First-principles data

At the r2SCAN meta-GGA level, TlSeO4 (#155) shows a hole mass (in the ab plane) of 5.1 m_e and a hole mass (along c) of 7.0 m_e.